Formula & Space group & System & Method & Remark & Result \\
\hline
Fe1 Hf1 Si1 & Pnma & - & r2SCAN + SOC & - & magnetic anisotropy constant 1.07 MJ/m³; magnetic anisotropy energy 0.30 meV per magnetic atom; magnetic anisotropy field 5.1 T; magnetic hardness parameter 2.22; bound on the energy product 54 kJ/m³; spin magnetisation 0.52 T \\
N6 Sc5 Ti1 & C2/m & - & r2SCANh & - & density 4.52 g/cm³; energy above competing phases 0 meV/atom \\
La1 Sc2 Zr1 & P4/mmm & - & DFT-r2SCAN & - & mean Bader basin volume (La) 36.0 Å³; mean Bader basin volume (Sc) 18.5 Å³; mean Bader basin volume (Zr) 35.9 Å³ \\
Zr2MnZn6 & P-3m1 & - & r2SCAN + SOC & - & orbital moments (spins along [−0.05 −0.10 1], Zr) -0.003 μB; orbital moments (spins along a, Zr) 0.001 μB \\
Ge1 In2 Pd8 & Immm & - & DFT-r2SCAN & - & mean Bader basin volume (Pd) 17.0 Å³; mean Bader basin volume (In) 14.8 Å³; mean Bader basin volume (Ge) 12.6 Å³ \\
Ca2I3Cl & C2/m & - & r2SCAN+rVV10 & - & layer thickness between outermost nuclei 4.25 Å; layer spacing in the crystal 6.95 Å; shortest contact between layers 4.15 Å \\
Ga1 Mg2 Pt1 & F$\bar{4}$3m & - & r2SCAN, for the best-conducting or the mean polarisation & - & energy of the lowest plasmon for the best-conducting or the mean polarisation 1.70 eV \\
Ga1 In1 S3 Se1 Zn1 & P1 & - & DFT-r2SCAN & - & energy above hull 12 meV/atom; cohesive energy 3.42 eV/atom; density 4.27 g/cm³ \\
alpha-yttrium dicarbide & - & (001) biaxial strain, ε = +2% & DFT-PBEsol & - & density of states within about 0.2 eV of the Fermi level 0.256 states/eV per atom; mean Fermi velocity 9.334 10⁵ m/s; energy relative to the unstrained cell 8.715 meV/atom; mean in-plane stress, positive in tension 4.956 GPa \\
MgAg3B & P63/mmc & - & TASK & - & density of states within about 0.2 eV of the Fermi level 0.146 states/eV per atom \\
Bi1 Ni1 Zr2 & P2$_1$/m & - & DFT-r2SCAN & - & field gradient Vzz (Ni) -4.31 ×10²¹ V/m²; field gradient's asymmetry (Ni) 0.02; quadrupole coupling size (Ni) 16.9 MHz; highest NQR line (Ni) 8.44 MHz; field gradient Vzz (Bi) -9.17 ×10²¹ V/m²; field gradient's asymmetry (Bi) 0.84 \\
Mn1 Ni1 Ta4 & I422 & - & DFT-r2SCAN & - & states at the Fermi level per eV per atom of its element (Ta 5d) 0.72; states at the Fermi level per eV per atom of its element (Mn 3d) 0.73; states at the Fermi level per eV per atom of its element (Ni 3d) 0.40 \\
Mo5 Pd1 Rh6 & Immm & - & DFT-r2SCAN & - & interband ε2 (0.5 eV) 142; interband ε2 (0.75 eV) 99; interband ε2 (1 eV) 84; interband ε2 (1.25 eV) 71; interband ε2 (1.5 eV) 64; interband ε2 (2 eV) 43 \\
Ga2 Ru1 Sc4 Zn1 & R$\bar{3}$m & - & DFT-r2SCAN & - & colour CIELAB (L*) 75; colour CIELAB (a*) -3; colour CIELAB (b*) 2; colour CIELAB (C*) 3 \\
Co5 Cu1 & P2/m & - & PET-OMat-S (machine-learned potential) & without LO-TO splitting & highest zone-center phonon frequency 277 cm-1 \\
Y4Ag3Al & Pmm2 & - & DFT-r2SCAN & - & field gradient Vzz (Al) 2.35 ×10²¹ V/m²; field gradient's asymmetry (Al) 0.17; quadrupole coupling size (Al) 8.33 MHz; highest NQR line (Al) 2.48 MHz \\